DFT results

| compound | symmetry | method | unit cell volume (Z = 1) [Å³] |
|---|---|---|---|
| K2NbVS4 | P-6m2 | SevenNet-0 (machine-learned potential) | 161.4 |